First-principles data

| crystal | symmetry | case | functional | remark | result |
|---|---|---|---|---|---|
| chalcopyrite zinc silicon arsenide | - | 600 K | DFT-r2SCAN | - | lattice component of thermal conductivity (κl) 9.9 W m-1 K-1; κ_lat without phonon-isotope scattering 10 W m-1 K-1; phonon thermal conductivity κph in grains of size 100 nm 4.8 W m-1 K-1; phonon thermal diffusivity 5.3 mm²/s; heat capacity at constant volume (Cv) 1.88 MJ/(m³ K); heat-capacity-weighted anharmonic linewidth-to-frequency ratio in percent 1.2 |
| Mg4Sb2O9 | P-3c1, #165 | 300 K | DFT-r2SCAN | - | lattice thermal conductivity along the a axis 11 W m-1 K-1; b-axis lattice thermal conductivity 11 W m-1 K-1; lattice thermal conductivity along [001] 12 W m-1 K-1 |
| Mn2Pd3O8 | C2/m, #12 | 300 K | r2SCAN+U | - | lattice thermal conductivity along the a axis 10 W m-1 K-1; b-axis lattice thermal conductivity 19 W m-1 K-1; lattice thermal conductivity along [001] 21 W m-1 K-1 |
| Lu2MnS4 thiospinel | - | 600 K | DFT-r2SCAN | - | lattice component of thermal conductivity (κl) 3.6 W m-1 K-1; κ_lat without phonon-isotope scattering 3.6 W m-1 K-1; phonon thermal conductivity κph in grains of size 100 nm 1.9 W m-1 K-1; phonon thermal diffusivity 2.1 mm²/s; heat capacity at constant volume (Cv) 1.75 MJ/(m³ K); heat-capacity-weighted anharmonic linewidth-to-frequency ratio in percent 3.9 |
| SrGaAs | Pnma, #62 | 600 K | r2SCAN+rVV10 | metallic, and in good metals electrons carry most of the heat; the lattice part leaves out scattering by electrons, so may be too high | lattice component of thermal conductivity (κl) 1.6 W m-1 K-1; κ_lat without phonon-isotope scattering 1.6 W m-1 K-1; phonon thermal conductivity κph in grains of size 100 nm 1.3 W m-1 K-1; phonon thermal diffusivity 1.0 mm²/s; heat capacity at constant volume (Cv) 1.60 MJ/(m³ K); heat-capacity-weighted anharmonic linewidth-to-frequency ratio in percent 3.8 |
| Al2CO | Pna21 | at 300 K | DFT-r2SCAN | - | lattice thermal conductivity along the a axis 27 W m-1 K-1; b-axis lattice thermal conductivity 34 W m-1 K-1; lattice thermal conductivity along [001] 35 W m-1 K-1 |
| BaAs2O6 | C2/c, #15 | 600 K | DFT-r2SCAN | - | lattice thermal conductivity along the a axis 2.0 W m-1 K-1; b-axis lattice thermal conductivity 1.8 W m-1 K-1; lattice thermal conductivity along [001] 3.1 W m-1 K-1 |
| CuSbS3 | R-3, #148 | 600 K | r2SCAN+rVV10 | - | lattice component of thermal conductivity (κl) 5.6 W m-1 K-1; κ_lat without phonon-isotope scattering 5.6 W m-1 K-1; phonon thermal conductivity κph in grains of size 100 nm 3.3 W m-1 K-1; phonon thermal diffusivity 2.9 mm²/s; heat capacity at constant volume (Cv) 1.95 MJ/(m³ K); heat-capacity-weighted anharmonic linewidth-to-frequency ratio in percent 3.2 |
| Sr3AcMn2O8 | Amm2, #38 | 300 K | r2SCAN+U | metallic, and in good metals electrons carry most of the heat; the lattice part leaves out scattering by electrons, so may be too high | lattice component of thermal conductivity (κl) 4.5 W m-1 K-1; κ_lat without phonon-isotope scattering 4.5 W m-1 K-1; phonon thermal conductivity κph in grains of size 100 nm 3.2 W m-1 K-1; phonon thermal diffusivity 1.7 mm²/s; heat capacity at constant volume (Cv) 2.57 MJ/(m³ K); heat-capacity-weighted anharmonic linewidth-to-frequency ratio in percent 2.5 |
| BaSi2P2 | P42mc | at 600 K | DFT-r2SCAN | - | lattice thermal conductivity along the a axis 1.6 W m-1 K-1; b-axis lattice thermal conductivity 1.6 W m-1 K-1; lattice thermal conductivity along [001] 1.7 W m-1 K-1 |
| lithium cuprate | Immm, #71 | 600 K | DFT-r2SCAN | - | lattice thermal conductivity along the a axis 17 W m-1 K-1; b-axis lattice thermal conductivity 7.1 W m-1 K-1; lattice thermal conductivity along [001] 8.7 W m-1 K-1 |
| BaNi2(PO4)2 | R-3, #148 | 300 K | r2SCAN+U | - | lattice thermal conductivity along the a axis 6.2 W m-1 K-1; b-axis lattice thermal conductivity 6.2 W m-1 K-1; lattice thermal conductivity along [001] 2.5 W m-1 K-1 |